DFT results

| Formula | Symmetry | System | Functional | Result |
|---|---|---|---|---|
| PtSeTe | P3m1 | - | optB88-vdW | electronic DOS in a window of about ±0.2 eV centered on the Fermi energy 0.345 states/eV per atom; ⟨v_F⟩ 4.801 10⁵ m/s |
| TaZnGa2 | P4/mmm | - | r²SCAN+rVV10 | electronic DOS in a window of about ±0.2 eV centered on the Fermi energy 0.446 states/eV per atom; ⟨v_F⟩ 6.738 10⁵ m/s |
| AuSr2O4 | I4/mmm | fixed Sr2CuO4 cell | HISS | electronic DOS in a window of about ±0.2 eV centered on the Fermi energy 0.057 states/eV per atom |
| LaAuAs | P63/mmc | - | optPBE-vdW | electronic DOS in a window of about ±0.2 eV centered on the Fermi energy 0.969 states/eV per atom |